DFT results

## intermetallic PdCd3 (space group Pm-3m)
MACE-MPA-0 (machine-learned potential) results
cell volume V (4 atoms): 77.21 Å³
volume per atom: 19.30 Å³

## intermetallic Ru9Al (space group P-6m2)
PBEsol results
cell volume V: 133.5 Å³
number of formula units Z: 1

## YBiMn2O6 (space group Pmc21)
r²SCAN results
cell volume V: 234.0 Å³
number of atoms in the cell: 20

## potassium aluminum phosphide (K3AlP2) (space group Ibam)
PET-OMAD-S (machine-learned potential) results
cell volume V (Z = 4): 679.8 Å³

## barium bismuth oxide (Ba5Bi2O2) (space group P4/mmm)
LDA results
cell volume V (Z = 1): 289.3 Å³
volume per atom: 32.14 Å³

## hafnium aluminum phosphide (Hf6AlP2) (space group P4/ncc)
r²SCAN+rVV10 results
cell volume V: 1314 Å³
number of atoms in the cell: 72

## La2S2Te (space group P-3m1)
PET-OMat-S (machine-learned potential) results
cell volume V (Z = 1): 152.7 Å³
volume per atom: 30.54 Å³

## PbGe3C2 (space group P3m1)
MS0 results
cell volume V: 106.5 Å³
number of formula units Z: 1